Computed values

Crystal  Space group  Theory  Phonon energy below which half of the resistivity at 77 K lies [meV]
half-Heusler MgNiBi  -  PBEsol + spin-orbit coupling  11
SrIr2In2  I4/mmm  r2SCAN meta-GGA  8.3